Compound  Symmetry  System  Functional  Result  expt.
potassium copper vanadium oxide KCu5V3O13  No. 2  -  r²SCAN  total magnetic moment per atom 0.00 Bohr magnetons per atom  -
SiO2  C2/m  -  r²SCAN  enthalpy of formation -3.01 eV per atom  SiO2 (cristobalite): formation enthalpy -909.5 kJ/mol, or -3.142 eV/atom (298 K)
lanthanum palladium gold germanide LaPdAuGe2  No. 129  -  r²SCAN  ε_2^inter(3 eV) 11; ε_2^inter(5 eV) 7.7  -
mercury cadmium selenide Hg4CdSe5  No. 156  -  HSE06  calculated E_g (direct) 0.09 eV; calculated SOC-corrected band gap 0.00 eV  -
LaMoBO6  No. 4  -  r²SCAN  effective mass of electrons 6.40 m0  -
HfZr3N2  P-3m1  -  r²SCAN  average Bader volume of Hf 21.2 Å³; average Bader volume of Zr 16.8 Å³; average Bader volume of N 12.4 Å³  -
strontium calcium cobalt boride SrCaCo4B4  No. 22  -  LDA  mean density of states in a window of roughly ±0.4 eV centred on E_F 0.324 states/eV per atom  -
ytterbium thallium nitride Yb3TlN  No. 221  -  r²SCAN  small-sphere absorption in water over the 400–700 nm range 12 μm²/μm³; small-sphere absorption in water over the 700–1350 nm range 10 μm²/μm³  -
Zn(N3)2 (zinc azide)  No. 14  -  r2SCAN+rVV10  occupation n_3d per Zn atom 9.9; occupied Zn 3d band center relative to the valence band maximum -5.11 eV; occupation n_2p per N atom 3.3; occupied N 2p band center relative to the valence band maximum -4.63 eV  -
intermetallic ZrCuSn  No. 186  -  PBEsol  basal-plane resistivity scaling figure of merit (ρ_0λ) 55.76 10⁻¹⁶ Ω m²; (ρλ)_c 11.22 10⁻¹⁶ Ω m²; Poisson's ratio ν_H in the Hill approximation 0.256; longitudinal acoustic velocity (polycrystalline average) 5.046 km s⁻¹; transverse sound velocity v_t of the polycrystalline aggregate 2.888 km s⁻¹; Θ_D (elastic) 362.7 K  -
Cu3Ga3Te4Se2  C2  N on Te's site, site 4c at 0.08 0.25 0.56, in the growth that favours it most  r2SCAN+rVV10 with HSE06 band edges  defect formation energy at mid-gap 1.81 eV  -
sodium vanadium sulfide Na4VS4  No. 121  -  r2SCAN+rVV10  m*_DOS (electrons) 4.4 m0; electron effective density of states (Nc) at room temperature 2.3e+20 cm^-3; energy separation to the next conduction band of the same spin 0.72 eV; valence-band hole effective mass 14 m0; hole DOS effective mass 12 m0; 300 K effective density of valence-band states N_V 1e+21 cm^-3  -
hafnium nitride Hf6N  No. 162  -  r²SCAN  DOS at the Fermi level 0.66 per eV per atom  -
ZnBe31O32  P-43m  temperature: 300  r²SCAN  κ_L along c at room temperature (r2SCAN-BTE) 97.55 W m⁻¹ K⁻¹  -
cesium magnesium mercury arsenide CsMg2Hg2As3  No. 47  -  PBEsol  lowest optical phonon frequency at Γ (imaginary shown as negative) 29.55 cm^-1  -
Rb5AgO2Te  No. 123  -  SevenNet-l3i5 (machine-learned potential)  enthalpy of formation -0.99 eV per atom  -